According to PET-OMat-S (machine-learned potential), Li3LaBi2 [P-3m1] has a volume of the conventional unit cell (Z = 1) of 148.2 Å³.
According to PET-MAD-S 1.6 (machine-learned potential), Zr4AlSiN2 [P-6m2] has a volume of the conventional unit cell of 128.0 Å³, a number of formula units Z of 1 and a volume per atom of 16.01 Å³.